r2SCAN meta-GGA gives PdTi3S6 [P-31c] an energy above the convex hull of 0.0 meV per atom, a cohesive energy of the solid of 4.97 eV atom⁻¹, a N(E$_{F}$) of 0.29 per eV per atom, a Sommerfeld parameter γ from the bare DOS at E$_{F}$ of 6.8 mJ/(mol K²) and a D$_{calc}$ of 4.06 g/cm³. r2SCAN meta-GGA predicts that Ti$_{5}$MoMn$_{4}$ [No. 123] has an energy above the convex hull of 21 meV per atom, a cohesive energy of the solid of 4.30 eV atom⁻¹, a N(E$_{F}$) of 1.19 per eV per atom, a Sommerfeld parameter γ from the bare DOS at E$_{F}$ of 28.0 mJ/(mol K²) and a D$_{calc}$ of 6.11 g/cm³. r2SCAN meta-GGA predicts that PdAu$_{2}$ [No. 12] has an energy above the convex hull of 5 meV per atom, a cohesive energy of the solid of 3.75 eV atom⁻¹, a N(E$_{F}$) of 0.32 per eV per atom, a Sommerfeld parameter γ from the bare DOS at E$_{F}$ of 2.25 mJ/(mol K²), a D$_{calc}$ of 16.69 g/cm³ and a heat of formation with spin-orbit effects included of -0.105 eV atom⁻¹. r2SCAN meta-GGA predicts that AcAu$_{2}$In$_{2}$ [No. 139] has an energy above the convex hull of 0.0 meV per atom, a cohesive energy of the solid of 3.76 eV atom⁻¹, a N(E$_{F}$) of 0.45 per eV per atom, a Sommerfeld parameter γ from the bare DOS at E$_{F}$ of 5.30 mJ/(mol K²), a D$_{calc}$ of 11.3 g/cm³ and a heat of formation with spin-orbit effects included of -0.744 eV atom⁻¹. r2SCAN meta-GGA predicts that Pt$_{4}$Cu$_{3}$Si [No. 139] has an energy above the convex hull of 35 meV per atom, a cohesive energy of the solid of 5.25 eV atom⁻¹, a N(E$_{F}$) of 0.33 per eV per atom, a Sommerfeld parameter γ from the bare DOS at E$_{F}$ of 6.16 mJ/(mol K²), a D$_{calc}$ of 15.45 g/cm³ and a heat of formation with spin-orbit effects included of -0.342 eV atom⁻¹. r2SCAN meta-GGA gives TiV$_{2}$W$_{5}$ [No. 139] an energy above the convex hull of 55 meV per atom, a cohesive energy of the solid of 6.76 eV atom⁻¹, a N(E$_{F}$) of 0.88 per eV per atom, a Sommerfeld parameter γ from the bare DOS at E$_{F}$ of 16.72 mJ/(mol K²), a D$_{calc}$ of 14.66 g/cm³ and a heat of formation with spin-orbit effects included of -0.021 eV atom⁻¹. r2SCAN meta-GGA gives Ba2IrGa6 [P-3m1] an energy above the convex hull of 110 meV per atom, a cohesive energy of the solid of 3.59 eV atom⁻¹, a N(E$_{F}$) of 0.39 per eV per atom, a Sommerfeld parameter γ from the bare DOS at E$_{F}$ of 8.19 mJ/(mol K²), a D$_{calc}$ of 6.85 g/cm³ and a heat of formation with spin-orbit effects included of -0.455 eV atom⁻¹. r2SCAN meta-GGA gives Sr2CuAu6Sn [C2/m] an energy above the convex hull of 89 meV per atom, a cohesive energy of the solid of 3.58 eV atom⁻¹, a N(E$_{F}$) of 0.33 per eV per atom, a Sommerfeld parameter γ from the bare DOS at E$_{F}$ of 7.9 mJ/(mol K²), a D$_{calc}$ of 10.73 g/cm³ and a heat of formation with spin-orbit effects included of -0.450 eV atom⁻¹. r2SCAN meta-GGA gives Ca$_{3}$Pd$_{4}$Ga$_{2}$ [No. 12] an energy above the convex hull of 40 meV per atom, a cohesive energy of the solid of 3.91 eV atom⁻¹, a N(E$_{F}$) of 0.44 per eV per atom, a Sommerfeld parameter γ from the bare DOS at E$_{F}$ of 9.36 mJ/(mol K²) and a D$_{calc}$ of 6.02 g/cm³. r2SCAN meta-GGA predicts that inverse Heusler Fe$_{2}$CuAl has an energy above the convex hull of 81 meV per atom, a cohesive energy of the solid of 4.31 eV atom⁻¹, a N(E$_{F}$) of 0.47 per eV per atom, a Sommerfeld parameter γ from the bare DOS at E$_{F}$ of 4.40 mJ/(mol K²) and a D$_{calc}$ of 6.89 g/cm³. r2SCAN meta-GGA gives La$_{3}$Zn$_{3}$Si$_{2}$ [No. 63] an energy above the convex hull of 41 meV per atom, a cohesive energy of the solid of 3.79 eV atom⁻¹, a N(E$_{F}$) of 0.52 per eV per atom, a Sommerfeld parameter γ from the bare DOS at E$_{F}$ of 9.92 mJ/(mol K²) and a D$_{calc}$ of 5.78 g/cm³. r2SCAN meta-GGA gives tetragonal Sc₂FeInC [#123] an energy above the convex hull of 50 meV per atom, a cohesive energy of the solid of 5.04 eV atom⁻¹, a N(E$_{F}$) of 0.38 per eV per atom, a Sommerfeld parameter γ from the bare DOS at E$_{F}$ of 4.55 mJ/(mol K²) and a D$_{calc}$ of 5.54 g/cm³. r2SCAN meta-GGA gives Sc$_{5}$Ni$_{4}$In [No. 123] an energy above the convex hull of 13 meV per atom, a cohesive energy of the solid of 4.60 eV atom⁻¹, a N(E$_{F}$) of 0.64 per eV per atom, a Sommerfeld parameter γ from the bare DOS at E$_{F}$ of 15.2 mJ/(mol K²) and a D$_{calc}$ of 5.63 g/cm³. r2SCAN meta-GGA predicts that ordered W$_{0.5}$Mo$_{0.5}$Cr$_{2}$ [No. 216] has an energy above the convex hull of 289 meV per atom, a cohesive energy of the solid of 4.30 eV atom⁻¹, a N(E$_{F}$) of 1.35 per eV per atom, a Sommerfeld parameter γ from the bare DOS at E$_{F}$ of 9.57 mJ/(mol K²), a D$_{calc}$ of 10.46 g/cm³ and a heat of formation with spin-orbit effects included of 0.285 eV atom⁻¹. r2SCAN meta-GGA predicts that YAl$_{8}$ [No. 62] has an energy above the convex hull of 76 meV per atom, a cohesive energy of the solid of 3.78 eV atom⁻¹, a N(E$_{F}$) of 0.37 per eV per atom, a Sommerfeld parameter γ from the bare DOS at E$_{F}$ of 7.83 mJ/(mol K²) and a D$_{calc}$ of 3.11 g/cm³. r2SCAN meta-GGA predicts that PtAu$_{2}$ [No. 139] has an energy above the convex hull of 31 meV per atom, a cohesive energy of the solid of 4.14 eV atom⁻¹, a N(E$_{F}$) of 0.40 per eV per atom, a Sommerfeld parameter γ from the bare DOS at E$_{F}$ of 2.82 mJ/(mol K²), a D$_{calc}$ of 19.53 g/cm³ and a heat of formation with spin-orbit effects included of 0.029 eV atom⁻¹. r2SCAN meta-GGA gives Ba2Mg5Zn12 [R-3m] an energy above the convex hull of 77 meV per atom, a cohesive energy of the solid of 1.73 eV atom⁻¹, a N(E$_{F}$) of 0.33 per eV per atom, a Sommerfeld parameter γ from the bare DOS at E$_{F}$ of 14.8 mJ/(mol K²) and a D$_{calc}$ of 5.21 g/cm³. r²SCAN+rVV10 predicts that LaSn2Bi3 [Pmc21] has an energy above the convex hull of 85 meV per atom, a cohesive energy of the solid of 3.49 eV atom⁻¹, a N(E$_{F}$) of 0.23 per eV per atom, a Sommerfeld parameter γ from the bare DOS at E$_{F}$ of 3.18 mJ/(mol K²), a D$_{calc}$ of 8.55 g/cm³ and a heat of formation with spin-orbit effects included of -0.358 eV atom⁻¹. r2SCAN meta-GGA predicts that La$_{4}$Ru$_{2}$Cu [No. 8] has an energy above the convex hull of 75 meV per atom, a cohesive energy of the solid of 4.81 eV atom⁻¹, a N(E$_{F}$) of 0.66 per eV per atom, a Sommerfeld parameter γ from the bare DOS at E$_{F}$ of 10.85 mJ/(mol K²) and a D$_{calc}$ of 7.14 g/cm³. r2SCAN meta-GGA predicts that LaNiP [P63/mmc] has an energy above the convex hull of 11 meV per atom, a cohesive energy of the solid of 5.26 eV atom⁻¹, a N(E$_{F}$) of 0.50 per eV per atom, a Sommerfeld parameter γ from the bare DOS at E$_{F}$ of 3.54 mJ/(mol K²) and a D$_{calc}$ of 6.60 g/cm³. r2SCAN meta-GGA predicts that FeNi [No. 227] has an energy above the convex hull of 98 meV per atom, a cohesive energy of the solid of 4.67 eV atom⁻¹, a N(E$_{F}$) of 0.83 per eV per atom, a Sommerfeld parameter γ from the bare DOS at E$_{F}$ of 3.92 mJ/(mol K²) and a D$_{calc}$ of 8.49 g/cm³. In experiments on FeNi (tetrataenite, P4/mmm), the density is 8.28 g/cm³. r2SCAN meta-GGA gives Ti$_{3}$Ni$_{2}$Pd [No. 123] an energy above the convex hull of 51 meV per atom, a cohesive energy of the solid of 4.98 eV atom⁻¹, a N(E$_{F}$) of 0.79 per eV per atom, a Sommerfeld parameter γ from the bare DOS at E$_{F}$ of 11.16 mJ/(mol K²) and a D$_{calc}$ of 7.17 g/cm³. r2SCAN meta-GGA predicts that Cu$_{5}$GaAl$_{2}$ [No. 139] has an energy above the convex hull of 41 meV per atom, a cohesive energy of the solid of 3.85 eV atom⁻¹, a N(E$_{F}$) of 0.21 per eV per atom, a Sommerfeld parameter γ from the bare DOS at E$_{F}$ of 3.92 mJ/(mol K²) and a D$_{calc}$ of 7.33 g/cm³. r2SCAN meta-GGA predicts that Zr$_{6}$RuO [No. 2] has an energy above the convex hull of 56 meV per atom, a cohesive energy of the solid of 6.30 eV atom⁻¹, a N(E$_{F}$) of 0.47 per eV per atom, a Sommerfeld parameter γ from the bare DOS at E$_{F}$ of 8.88 mJ/(mol K²) and a D$_{calc}$ of 7.19 g/cm³. r2SCAN meta-GGA predicts that TmP [No. 225] has an energy above the convex hull of 0.0 meV per atom, a N(E$_{F}$) of 0.08 per eV per atom, a Sommerfeld parameter γ from the bare DOS at E$_{F}$ of 0.36 mJ/(mol K²) and a D$_{calc}$ of 7.66 g/cm³. In the lab, it shows a density of 7.669 g/cm³ (X-ray). r²SCAN+U gives BaLaMnO$_{4}$ [No. 107] an energy above the convex hull of 36 meV per atom, a N(E$_{F}$) of 0.16 per eV per atom, a Sommerfeld parameter γ from the bare DOS at E$_{F}$ of 2.59 mJ/(mol K²) and a D$_{calc}$ of 6.49 g/cm³. r2SCAN meta-GGA gives Sr$_{3}$Al$_{2}$TiO$_{9}$ [No. 164] an energy above the convex hull of 59 meV per atom, a cohesive energy of the solid of 5.92 eV atom⁻¹, a N(E$_{F}$) of 0.38 per eV per atom, a Sommerfeld parameter γ from the bare DOS at E$_{F}$ of 13.3 mJ/(mol K²) and a D$_{calc}$ of 4.99 g/cm³. r2SCAN meta-GGA gives La$_{2}$ScSnO [No. 123] an energy above the convex hull of 107 meV per atom, a cohesive energy of the solid of 5.23 eV atom⁻¹, a N(E$_{F}$) of 0.50 per eV per atom, a Sommerfeld parameter γ from the bare DOS at E$_{F}$ of 5.95 mJ/(mol K²), a D$_{calc}$ of 6.43 g/cm³ and a heat of formation with spin-orbit effects included of -1.637 eV atom⁻¹. r2SCAN meta-GGA gives EuNpO$_{4}$ [No. 166] an energy above the convex hull of 0.0 meV per atom, a cohesive energy of the solid of 6.37 eV atom⁻¹, a N(E$_{F}$) of 0.49 per eV per atom, a Sommerfeld parameter γ from the bare DOS at E$_{F}$ of 6.90 mJ/(mol K²), a D$_{calc}$ of 9.57 g/cm³ and a heat of formation with spin-orbit effects included of -3.415 eV atom⁻¹. r2SCAN meta-GGA predicts that Ni$_{3}$Co$_{3}$Se$_{8}$ [No. 166] has an energy above the convex hull of 0.0 meV per atom, a cohesive energy of the solid of 3.83 eV atom⁻¹, a N(E$_{F}$) of 0.48 per eV per atom, a Sommerfeld parameter γ from the bare DOS at E$_{F}$ of 15.8 mJ/(mol K²) and a D$_{calc}$ of 6.85 g/cm³. r2SCAN meta-GGA gives TiFe5Al4 [P4/mmm] an energy above the convex hull of 91 meV per atom, a cohesive energy of the solid of 4.44 eV atom⁻¹, a N(E$_{F}$) of 0.50 per eV per atom, a Sommerfeld parameter γ from the bare DOS at E$_{F}$ of 11.8 mJ/(mol K²) and a D$_{calc}$ of 5.83 g/cm³. r2SCAN meta-GGA predicts that CaRh4Si2 [P42/mnm] has an energy above the convex hull of 92 meV per atom, a cohesive energy of the solid of 5.52 eV atom⁻¹, a N(E$_{F}$) of 0.79 per eV per atom, a Sommerfeld parameter γ from the bare DOS at E$_{F}$ of 13.09 mJ/(mol K²) and a D$_{calc}$ of 7.80 g/cm³.